Calculated properties

| formula | space group | functional | result |
|---|---|---|---|
| tetragonal ThRhPd2 | P4/mmm | r2SCAN+rVV10 | volume of the conventional unit cell 142.5 Å³; number of atoms in the cell 8; volume per atom 17.81 Å³ |
| rhombohedral Ca3CoScO6 | R-3c | r2SCAN | unit cell volume (hexagonal axes, 66 atoms) 759.7 Å³ |